compound, symmetry, theory, remark, result
BaSrTc2O6, "P4/mmm, no. 123", DFT (r2SCAN), -, largest atomic moment 1.45 μB; magnetisation 0.00 T; lead of parallel spins over the best other order -423 meV per magnetic atom
KNb(BO3)2, R-3, r²SCAN+rVV10, -, theoretical least direct gap 3.21 eV
Ag2MnCl4, Cmmm, HSE06+D3, -, magnetic moment 0.00 μB/atom
LiHo2In, Fm-3m, DFT (r2SCAN), 4f moments left out, largest atomic moment 0.06 μB; magnetisation 0.03 T; size of the spin polarisation at Fermi level 9 %